Simulation summary

1. Sr0.25Ba0.75Cu2O2 [#141], substitutionally disordered alloy: HSE06 computed band gap in the presence of spin-orbit coupling 2.68 eV, computed Eg bowing factor 0.14 eV
2. potassium palladium uranium telluride K2Pd2UTe4 [#12]: r2SCAN+rVV10 computed band gap in the presence of spin-orbit coupling 0.00 eV
3. Y-Cu-Bi compound Y4CuBi [#11]: r²SCAN computed band gap in the presence of spin-orbit coupling 0.00 eV
4. barium silver platinum oxide Ba2AgPtO6 [#87]: r²SCAN computed band gap in the presence of spin-orbit coupling 0.00 eV
5. Zr4SnS8 [R-3m]: HSE06 computed band gap in the presence of spin-orbit coupling 0.00 eV
6. CuSc0.367Al0.633O2 [#194], substitutionally disordered alloy: HSE06 computed band gap in the presence of spin-orbit coupling 3.54 eV, computed minimum direct energy gap 3.88 eV, computed Eg bowing factor 0.67 eV
7. Lu15AgBi16O48 [P1]: r2SCANh computed band gap in the presence of spin-orbit coupling 3.22 eV, crystal density 9.30 g/cm^3, energy above the lowest-energy combination of other phases 43 meV/atom
8. Mg-Ag-Au compound Mg3AgAu5 [#193]: r²SCAN computed band gap in the presence of spin-orbit coupling 0.00 eV
9. Y-Au-Zn compound YAu2Zn5 [#71]: r²SCAN computed band gap in the presence of spin-orbit coupling 0.00 eV
10. Zr2CBi [P63/mmc]: r²SCAN computed band gap in the presence of spin-orbit coupling 0.00 eV
11. Ta-Rh-Pt compound TaRh6Pt2 [#12]: r²SCAN computed band gap in the presence of spin-orbit coupling 0.00 eV
12. B0.133Al0.867N [#186], substitutionally disordered alloy: HSE06 computed band gap in the presence of spin-orbit coupling 5.76 eV, computed Eg bowing factor 3.80 eV
13. CuGaSe0.5S1.5 [#122], substitutionally disordered alloy: HSE06 computed band gap in the presence of spin-orbit coupling 1.92 eV, computed Eg bowing factor 0.12 eV; vs experiment: undoped CuGaS1.5Se0.5 (alloy, I-42d): optical gap = 2.14 eV (absorption)
14. FeGeOTe [#129]: r²SCAN computed band gap in the presence of spin-orbit coupling 0.00 eV
15. strontium gold bismuth arsenide Sr2Au2BiAs [#187]: HSE06 computed band gap in the presence of spin-orbit coupling 0.00 eV
16. Ir-Pd-Pt compound IrPd3Pt12 [#123]: r²SCAN computed band gap in the presence of spin-orbit coupling 0.00 eV